r2SCAN meta-GGA run on EuLa3O4Cl4 [No. 25] finished: electron density-of-states effective mass = 6.2 m0, electron effective density of states (Nc) at 300 K = 3.9e+20 cm^-3, energy separation to the next conduction band of the same spin = 4.00 eV, opposite-spin CB edge relative to the overall CB minimum = 3.76 eV, effective mass of a hole (m*_h) = 5.3 m0, valence band DOS mass = 2.7 m0
r²SCAN with HSE06 band edges run on AlLi3N2 [No. 206], N_Al center finished: trap level E_t − E_v (-2/-3) = 3.54 eV, trap depth E_c − E_t (-2/-3) = 0.61 eV